DFT results

Q: What does PBEsol+DMFT give for NbSn<sub>2</sub>SSe<sub>5</sub> (space group P3m1) (at a pressure of 3 GPa)?
A: The largest lasting moment of a d shell in the paramagnet is 0.225 μB, the largest instantaneous moment of a d shell is 1.718 μB and the mass enhancement of the quasiparticles is 1.168.

Q: What does PBEsol+DMFT give for substitutional Mo on the Cr site (Mo<sub>Cr</sub>) in CaCrNiAs<sub>2</sub> (space group I-4m2) (1 of 5 replaced)?
A: The largest lasting moment of a d shell in the paramagnet is 2.414 μB and the largest instantaneous moment of a d shell is 3.024 μB.

Task: estimate the PBEsol+DMFT result for PtV<sub>2</sub>S<sub>6</sub> (space group C2/m) (uniaxial [010] strain of -1%).
Answer: largest lasting moment of a d shell in the paramagnet 0.066 μB, largest instantaneous moment of a d shell 1.750 μB and mass enhancement of the quasiparticles 1.048

Task: estimate the PBEsol+DMFT result for substitutional Ti on the Sn site (Ti<sub>Sn</sub>) in IrSn<sub>2</sub> (space group Fm-3m) (1 of 16 replaced).
Answer: largest lasting moment of a d shell in the paramagnet 0.091 μB and largest instantaneous moment of a d shell 1.571 μB

Q: What does PBEsol+DMFT give for La<sub>2</sub>FeHgO<sub>6</sub> (space group R-3)?
A: The largest lasting moment of a d shell in the paramagnet is 3.869 μB and the largest instantaneous moment of a d shell is 4.014 μB.

Q: What does PBEsol+DMFT give for Ba<sub>2</sub>Li<sub>2</sub>CoO<sub>2</sub>Se<sub>2</sub> (space group I4/mmm)?
A: The largest lasting moment of a d shell in the paramagnet is 2.838 μB and the largest instantaneous moment of a d shell is 2.878 μB.

Task: estimate the PBEsol+DMFT result for Zr<sub>3</sub>VRu<sub>4</sub> (space group Im-3m).
Answer: largest lasting moment of a d shell in the paramagnet 1.056 μB, largest instantaneous moment of a d shell 2.112 μB and mass enhancement of the quasiparticles 1.561

Task: estimate the PBEsol+DMFT result for CaPdO<sub>3</sub> (space group P6<sub>3</sub>22).
Answer: largest lasting moment of a d shell in the paramagnet 0.022 μB and largest instantaneous moment of a d shell 1.107 μB

Task: estimate the PBEsol+DMFT result for TiGe (space group P-6m2).
Answer: largest lasting moment of a d shell in the paramagnet 0.905 μB, largest instantaneous moment of a d shell 1.771 μB and mass enhancement of the quasiparticles 1.737

Q: What does PBEsol+DMFT give for PtCo<sub>2</sub>Ge<sub>4</sub> (space group R-3m)?
A: The largest lasting moment of a d shell in the paramagnet is 0.102 μB, the largest instantaneous moment of a d shell is 1.346 μB and the mass enhancement of the quasiparticles is 1.209.

Task: estimate the PBEsol+DMFT result for MgCr<sub>2</sub>Cl<sub>6</sub> (space group C2/m).
Answer: largest lasting moment of a d shell in the paramagnet 3.942 μB and largest instantaneous moment of a d shell 3.990 μB

Q: What does PBEsol+DMFT give for WC-type MoN (space group P-6m2) (+2.25% shear strain between [1-100] and [11-20])?
A: The largest lasting moment of a d shell in the paramagnet is 0.085 μB, the largest instantaneous moment of a d shell is 1.697 μB and the mass enhancement of the quasiparticles is 1.111.